[DFT (r2SCAN)] B2 RuGa (space group Pm-3m): cell volume V (2 atoms) = 26.98 Å³
[MACE-MPA-0 (machine-learned potential)] TiGe (space group P4/nmm): volume of the conventional unit cell = 65.78 Å³, number of atoms in the cell = 4
[DFT (r2SCAN)] coesite (silicon dioxide): conventional cell volume (48 atoms) = 550.1 Å³
[DFT (r2SCAN)] ordered Ga0.25Al0.75N (space group Cm): unit-cell volume (16 atoms) = 170.4 Å³
[rev-vdW-DF2] HfZrC2 (space group R-3m): cell volume V (hexagonal axes) = 301.6 Å³, number of formula units Z = 6
[r²SCAN+D3(BJ)-ATM] chalcopyrite magnesium silicon arsenide: unit cell volume (Z = 4) = 369.6 Å³
[revTPSS] Cu2CdSiS4 (space group Pmn2_1): cell volume V = 306.1 Å³, number of atoms in the cell = 16
[SevenNet-l3i5 (machine-learned potential)] RhCo4NiGa2 (space group R-3m): conventional cell volume (hexagonal axes) = 289.0 Å³, number of atoms in the cell = 24, volume per atom = 12.04 Å³